Simulation summary

| crystal | space group | theory | result |
|---|---|---|---|
| Pd$_3$Y | P6$_3$/mmc | r2SCAN meta-GGA | electric field gradient V$_{zz}$ at Y -0.70 ×10²¹ V/m²; (V$_{xx}$ − V$_{yy}$)/V$_{zz}$ at the Y site 0.00; electric field gradient V$_{zz}$ at Pd -5.20 ×10²¹ V/m²; (V$_{xx}$ − V$_{yy}$)/V$_{zz}$ at the Pd site 0.80; Pd quadrupolar coupling magnitude 82.9 MHz; highest NQR transition frequency for Pd 22.7 MHz |
| CrSb$_2$F | I4/mmm | r2SCAN meta-GGA | absorptive part of the interband relative permittivity at 3 eV 15; absorptive part of the interband relative permittivity at 5 eV 5.9 |